Calculated properties

The Oᵢ⁰ defect in Mg3 Rh2 Y3 Zn1 (space group P31m) (periodic cell with 27 atoms) was studied in r²SCAN, where its mean density of states in a window of roughly ±0.4 eV centred on EF equals 0.574 states/eV per atom. Cu1 Pb5 (space group P4/mmm) was studied in optB88-vdW, where its mean density of states in a window of roughly ±0.2 eV centred on EF equals 0.434 states/eV per atom. Within SevenNet-0 (machine-learned potential), VPd2Au (space group P4/mmm) (-1.5% uniaxial strain along [100]) is found to have a total energy per atom referenced to zero strain of 1.864 meV per atom and a σ_uniaxial (tensile > 0) of -2.692 GPa. NiZn2In (space group Cmcm) was studied in r²SCAN, where its orbital-resolved DOS at EF for Ni 3d (eV⁻¹ per Ni atom) equals 0.32, its orbital-resolved DOS at EF for Zn 3d (eV⁻¹ per Zn atom) equals 0.007, its orbital-resolved DOS at EF for In 5s (eV⁻¹ per In atom) equals 0.048 and its orbital-resolved DOS at EF for In 5p (eV⁻¹ per In atom) equals 0.37. Ag1 Cl2 F2 K2 (space group Cmce) was studied in r2SCAN shifted to the HSE06 gap, where its calculated absorption onset relative to the band gap equals 0.26 eV, its direct optical absorption onset E_onset at 10 μm⁻¹ equals 2.32 eV, its absorption coefficient at 589 nm from direct transitions equals 0.26 per μm and its maximum theoretical PV efficiency for a 0.5-micrometer-thick absorber (direct absorption only) equals 17.4 %. Within r²SCAN, In4 La1 Y1 (space group F4̄3m) is found to have an electric field gradient Vzz at La of 0.00 ×10²¹ V/m², an electric field gradient Vzz at Y of 0.00 ×10²¹ V/m², an electric field gradient Vzz at In of 8.56 ×10²¹ V/m², an In quadrupolar asymmetry parameter ηQ of 0.00, an In quadrupolar coupling constant CQ (absolute value) of 160 MHz and a highest zero-field quadrupole resonance frequency of the In nuclei of 26.6 MHz. MoCo3Ni8 (space group R-3m) was studied in r²SCAN, where its formation energy from the elements equals 0.09 eV per atom. the GaN/amorphous Al₀.₈Ca₀.₂O₁.₄ interface was studied in r2SCAN with hybrid band edges (remark: a learned potential made the glass), where its valence band lineup (GaN measured from Al₀.₈Ca₀.₂O₁.₄) equals 1.29 eV. A (001) slab of LuAlO₃ perovskite (outermost layer 2 O, subsurface O) was studied in r²SCAN, where its change in distance of the outermost O atoms from the slab midplane on relaxation equals -0.16 angstrom. Pb4Se3Te (space group Cm) was studied in MACE-MPA-0 (machine-learned potential) (remark: doubtful: the cells may differ in a second way, such as a distortion that only some of them made, so their differences needn't come from the stated change), where its volume equals 31.8 Å³ per atom. Within r²SCAN, Au1 Sc2 Y1 (space group Cmcm) is found to have a product of resistivity and electron mean free path along the least favourable axis of 98.7 ×10⁻¹⁶ Ω m² and a current spin polarization of 11 %. A (001) slab of K₂Co(HPO₃)₂·2H₂O (space group C2/m) (outermost layer H, subsurface O) was studied in r2SCAN+U, where its azimuthally averaged tensile surface stress equals 0.1 N/m. Within r²SCAN, a (100) slab of Lu1 Mn1 O5 Si1 (space group C2/c) is found to have a surface energy σ of 0.73 J m⁻². Within r2SCAN with HSE06 band edges, the Nᵢ defect in β-TaON (in the growth limit that most favours this defect) (remark: further charges may be stable) is found to have a defect formation energy ΔHD,q (q = +3, EF = EV) of 2.08 eV, a defect formation energy ΔHD,q (q = +2, EF = EV) of 2.86 eV, a defect formation energy ΔHD,q (q = +1, EF = EV) of 3.55 eV, a defect formation energy ΔHD,q (q = 0, EF = EV) of 5.79 eV, a defect formation energy ΔHD,q (q = -1, EF = EV) of 7.15 eV and a defect formation energy ΔHD,q (q = -2, EF = EV) of 10.71 eV. ordered ZrSe₀.₅S₀.₅ (space group Imma) was studied in GGA-PBEsol, where its mean density of states in a window of roughly ±0.4 eV centred on EF equals 0.615 states/eV per atom and its maximum zone-centre vibrational frequency of the computational cell equals 294.4 cm-1. cubic perovskite CsSrF₃ was studied in r2SCAN shifted to the HSE06 gap, where its direct optical absorption onset E_onset at 10 μm⁻¹ equals 9.41 eV, its absorption coefficient at 589 nm from direct transitions equals 0.00 per μm and its maximum theoretical PV efficiency for a 0.5-micrometer-thick absorber (direct absorption only) equals 0.0 %.